Simulation summary

TaAl in R-3m by MACE-MPA-0 (machine-learned potential) → unit cell volume (hexagonal axes, 6 atoms) 103.0 Å³
Sn2BiTaO6 in P4/mmm by DFT (PBEsol) → unit cell volume (10 atoms) 148.0 Å³, volume per atom 14.80 Å³
Cs4Ca2Te3S in Cm by DFT (PBEsol) → unit cell volume 903.3 Å³, number of formula units Z 2
FeTi2S4 in C2/m by PET-OMat-S (machine-learned potential) → unit cell volume (Z = 2) 216.0 Å³
Sn3Si5 in I-42m by r2SCAN+rVV10 → unit cell volume (16 atoms) 401.8 Å³
Lu2RuO5 in P212121 by DFT (r2SCAN) → unit cell volume (Z = 4) 383.0 Å³
YNb2O6 in C2/m by DFT (PBEsol) → unit cell volume (Z = 2) 241.4 Å³
FeC2N4H2 in Pnnm by DFT (r2SCAN) → unit cell volume 192.1 Å³, number of formula units Z 2, volume per atom 10.67 Å³
Rb2ZrSnTe4 in Ama2 by r2SCAN+rVV10 → unit cell volume (Z = 4) 1181 Å³
Ca2Al2Se5 in P-3m1 by MACE-MPA-0+D3(BJ) (machine-learned potential) → unit cell volume 231.5 Å³, number of atoms in the cell 9
InGaN2 in R3m by MACE-MPA-0 (machine-learned potential) → unit cell volume (hexagonal axes) 166.2 Å³, number of formula units Z 3
Cs2SiF2Br2Cl2 in Fmmm by DFT (r2SCAN) → unit cell volume 1082 Å³, number of formula units Z 4
B20 PtAl in P213 by r2SCAN+rVV10 → unit cell volume 115.2 Å³, number of formula units Z 4, volume per atom 14.40 Å³
Na3VB6O13 in P212121 by revTPSS → unit cell volume (92 atoms) 1012 Å³
Zr2IrSi2 in Immm by DFT (r2SCAN) → unit cell volume 167.4 Å³, number of atoms in the cell 10, volume per atom 16.74 Å³
CdHg4STe4 in Cm by DFT (LDA) → unit cell volume 636.1 Å³, number of formula units Z 2
LiNb2O5 in Pmmn by DFT (r2SCAN) → unit cell volume 196.2 Å³, number of formula units Z 2, volume per atom 12.26 Å³
Ba3PdPt2Mn3Ga3 in Cm by SevenNet-l3i5 (machine-learned potential) → unit cell volume 609.6 Å³, number of formula units Z 2
Cu2NF in P-4m2 by DFT (PBE) → unit cell volume (Z = 1) 48.45 Å³
SnAu5 in F-43m by PET-OMat-S (machine-learned potential) → unit cell volume (24 atoms) 486.0 Å³
Li7USe6 in R3 by DFT (r2SCAN) → unit cell volume (hexagonal axes) 899.2 Å³, number of formula units Z 3
Mg2ZrO4 in C2/m by optB88-vdW → unit cell volume 182.8 Å³, number of formula units Z 2
CaNiAs in P63/mmc by DFT (PBEsol) → unit cell volume (6 atoms) 113.2 Å³
HfZr2Au2N2 in R-3m by DFT (r2SCAN) → unit cell volume (hexagonal axes) 323.0 Å³, number of formula units Z 3